Computed values

Compound  Symmetry  Case  Functional  Longest Mg bond length in the first coordination shell [Å]  Strain averaged over the two transverse directions [%]
F1 Mg1 O2 Sb1  No. 11  +2% uniaxial strain parallel to [001]  r2SCAN+rVV10  2.182  -0.784